[r²SCAN] CeNp2Zr3N6 (space group C2/m): energy above hull = 0.0 meV/atom, cohesive energy = 6.70 eV/atom, states at Fermi level = 0.41 per eV per atom, unenhanced Sommerfeld coefficient = 11.5 mJ/(mol K²), density = 9.89 g/cm³, formation energy with spin-orbit coupling = -1.813 eV/atom
[r2SCAN, harmonic] Au₄Cu₉Sr (space group I4/mcm, tetragonal): ratio of the lowest phonon gap's upper edge to its lower (1 if there is no gap) by r2SCAN = 1.05, zero-point energy by r2SCAN = 25.0 meV per atom, vibrational entropy at 298 K by r2SCAN = 543 J/(mol K)
[r2SCAN+rVV10] a-Ge₂₁Sb₂₉S₅₀ (remark: a learned potential made the glass): vibrational entropy at 300 K = 4.34 k_B per atom, zero-point energy = 33.4 meV/atom
[r²SCAN] TeO₃ (space group P6₃22, hexagonal): isochoric heat capacity (50 K) = 5.6 J/(mol K), isochoric heat capacity (100 K) = 22.4 J/(mol K), isochoric heat capacity (200 K) = 52.8 J/(mol K), isochoric heat capacity (298 K) = 70.8 J/(mol K), isochoric heat capacity (600 K) = 90.4 J/(mol K), isochoric heat capacity (1000 K) = 96.4 J/(mol K)
[r2SCAN+rVV10] VO2F (space group Pnma): isochoric heat capacity (50 K) = 12.0 J/(mol K), isochoric heat capacity (100 K) = 32.4 J/(mol K), isochoric heat capacity (200 K) = 58.0 J/(mol K), isochoric heat capacity (298 K) = 72.4 J/(mol K), isochoric heat capacity (600 K) = 90.0 J/(mol K), isochoric heat capacity (1000 K) = 95.6 J/(mol K)
[a learned potential, harmonic, at constant volume, without any electrons' part, on a structure that the potential relaxed and DFT didn't] Mn₂W₅B₆ (space group Amm2, orthorhombic): harmonic heat capacity at 298 K by a learned potential = 244 J/(mol K)
[PBEsol+DMFT] Pd₈Si₂S (space group C2/m, monoclinic): electronic heat capacity coefficient γ = 9.37 mJ/(mol K²)
[r²SCAN] NiAsF (space group P2/m, monoclinic): energy above hull = 214 meV/atom, cohesive energy = 3.85 eV/atom, states at Fermi level = 0.07 per eV per atom, unenhanced Sommerfeld coefficient = 0.45 mJ/(mol K²), density = 5.92 g/cm³
[r²SCAN] Rh₅FeSc₂B₂ (space group P4/mbm, tetragonal): energy above hull = 0.0 meV/atom, cohesive energy = 6.04 eV/atom, states at Fermi level = 0.27 per eV per atom, unenhanced Sommerfeld coefficient = 6.4 mJ/(mol K²), density = 8.65 g/cm³
[r2SCAN+rVV10] MnMg₄Te₅ (space group I-4, tetragonal): isochoric heat capacity (50 K) = 97 J/(mol K), isochoric heat capacity (100 K) = 165 J/(mol K), isochoric heat capacity (200 K) = 220 J/(mol K), isochoric heat capacity (298 K) = 235 J/(mol K), isochoric heat capacity (600 K) = 246 J/(mol K), isochoric heat capacity (1000 K) = 248 J/(mol K)
[r²SCAN] Ru₅TaSi₄ (space group P4/mmm, tetragonal): energy above hull = 18 meV/atom, cohesive energy = 6.43 eV/atom, states at Fermi level = 0.35 per eV per atom, unenhanced Sommerfeld coefficient = 8.3 mJ/(mol K²), density = 10.2 g/cm³, formation energy with spin-orbit coupling = -0.616 eV/atom
[GGA-PBEsol] ZrGeTe (space group P4/nmm): lowest optical phonon at the zone centre (negative if imaginary) = 94.08 cm⁻¹, mean linear thermal expansion coefficient at 300 K = 10.72 10⁻⁶/K, mean Grüneisen parameter at 300 K = 1.710, heat capacity at constant pressure at 300 K = 72.36 J/(mol K), entropy at 298.15 K = 101.58 J/(mol K)